Calculated properties

vdW-DF2 run on Zn5MgS2Te4 (P3m1, trigonal) finished: conventional cell volume (Z = 1) = 350.1 Å³
r²SCAN run on ZnMnMg2 (F-43m, cubic) finished: unit-cell volume = 276.8 Å³, number of formula units Z = 4
SevenNet-l3i5 (machine-learned potential) run on Zr3GeO8 (Pmmm, orthorhombic) finished: conventional cell volume = 130.9 Å³, number of atoms in the cell = 12
r²SCAN run on Mg4SrGe3 (P4/mmm, tetragonal) finished: conventional cell volume = 180.6 Å³, number of atoms in the cell = 8, volume per atom = 22.58 Å³
r²SCAN+rVV10 run on U3PaRb3Te8 (R-3m, rhombohedral) finished: volume of the unit cell (hexagonal axes) = 1843 Å³, number of atoms in the cell = 45
PET-OMAD-S (machine-learned potential) run on RbCsS (P42/mmc, tetragonal) finished: cell volume (Z = 2) = 242.7 Å³
HSE06+D3 run on Zn2C8O8N12H20BrCl3 (P1) finished: unit cell volume (Z = 1) = 560.5 Å³
r²SCAN+rVV10 run on PbRbCl3 (I4mm, tetragonal) finished: unit-cell volume = 365.3 Å³, number of atoms in the cell = 10
GGA-PBE run on huntite-type TbAl3B4O12 finished: cell volume V (hexagonal axes, 60 atoms) = 556.8 Å³
r²SCAN+rVV10 run on Mg2NaKCl6 (R3, rhombohedral) finished: unit cell volume (hexagonal axes) = 687.6 Å³, number of formula units Z = 3
optB86b-vdW run on In3CuK2Se6 (C2/c, monoclinic) finished: cell volume V (96 atoms) = 2812 Å³, volume per atom = 29.29 Å³
r²SCAN run on Li2Ce2O2TeS (Imma, orthorhombic) finished: unit cell volume = 611.7 Å³, number of atoms in the cell = 32